Calculated properties

Q: What does DFT (r2SCAN) give for Sr3Ag2Ge4 (space group C2/m)?
A: The rigidity modulus is 30.7 GPa, the Young's modulus E is 77.0 GPa, the Poisson ratio is 0.25, the theoretical density is 5.54 g cm⁻³, the bulk modulus under hydrostatic loading is 49.8 GPa and the A^U is 0.33.

Task: estimate the DFT (r2SCAN) result for molybdenum(III) oxide (space group C2/m).
Answer: rigidity modulus 130 GPa and Young's modulus E 321 GPa

Q: What does r2SCAN+U give for CrMoF5 (space group P21/c)?
A: The rigidity modulus is 18.4 GPa, the Young's modulus E is 47.7 GPa, the Poisson ratio is 0.29, the theoretical density is 3.92 g cm⁻³, the bulk modulus under hydrostatic loading is 31.0 GPa and the A^U is 4.3.

Task: estimate the DFT (r2SCAN) result for Er5(BO3)2F9 (space group C2/c).
Answer: rigidity modulus 63.3 GPa, Young's modulus E 165 GPa, Poisson ratio 0.30, theoretical density 7.69 g cm⁻³, bulk modulus under hydrostatic loading 133 GPa and A^U 0.53

Q: What does DFT (r2SCAN) give for SrAgIn6 (space group P4/mmm)?
A: The rigidity modulus is 13.5 GPa, the Young's modulus E is 36.9 GPa, the Poisson ratio is 0.37, the theoretical density is 6.75 g cm⁻³ and the bulk modulus under hydrostatic loading is 45.5 GPa.

Q: What does r2SCAN+U give for Ba3Mn2ZrO9 (space group P63/mmc)?
A: The rigidity modulus is 85.7 GPa, the Young's modulus E is 215 GPa, the Poisson ratio is 0.25, the theoretical density is 6.27 g cm⁻³, the bulk modulus under hydrostatic loading is 144 GPa and the A^U is 0.07.

Q: What does DFT (r2SCAN) give for CaAgO2 (space group C2/m)?
A: The rigidity modulus is 47.7 GPa, the Young's modulus E is 125 GPa, the Poisson ratio is 0.30, the theoretical density is 5.59 g cm⁻³, the bulk modulus under hydrostatic loading is 105 GPa and the A^U is 0.19.

Q: What does r2SCAN+rVV10 give for AgCd2InS4 (space group Pmn21)?
A: The rigidity modulus is 15 GPa and the Young's modulus E is 41 GPa.